DFT results

Calculations on Ti2Co intermetallic in I4/mmm, No. 139 with EAM (force field) yield a cell volume V of 92.26 Å³, a number of atoms in the cell of 6 and a volume per atom of 15.38 Å³.